First-principles data

When Ru2FeSi (Fm-3m) is calculated with G₀W₀@PBEsol, the τe at 2 eV (G₀W₀, PBEsol starting point) is 4.0 fs, the electron IMFP at 2 eV from PBEsol-based G0W0 is 2.4 nm, the electron IMFP at 5 eV from PBEsol-based G0W0 is 1.2 nm, the τh at 2 eV (G₀W₀, PBEsol starting point) is 4.8 fs, the hole λ_inel (2 eV, G₀W₀ on PBEsol) is 1.2 nm and the ratio of majority-spin to minority-spin electron inelastic mean free paths at 2 eV (G0W0 on PBEsol) is 2.6.

We ran G₀W₀@PBEsol on Pd4Pt4Sn (I4/mmm) (start: PBEsol) and found that its τe at 2 eV (G₀W₀, PBEsol starting point) is 6.3 fs, its electron IMFP at 2 eV from PBEsol-based G0W0 is 5.4 nm, its τh at 2 eV (G₀W₀, PBEsol starting point) is 2.4 fs, its hole λ_inel (2 eV, G₀W₀ on PBEsol) is 0.6 nm and its electron IMFP at 5 eV from PBEsol-based G0W0 is 1.84 nm.